Crystal  Space group  System  Method  Cubic anharmonic force as a percentage of the harmonic force at classical thermal displacements  Four-phonon percentage of the total scattering rate of heat-carrying phonons  Tunnelling contribution as a percentage of thermal conductivity
Sn3O4  P42/mbc  at 600 K  r²SCAN  24  13  12
chalcopyrite ZnSiP2  -  at 300 K  r²SCAN  16  6  1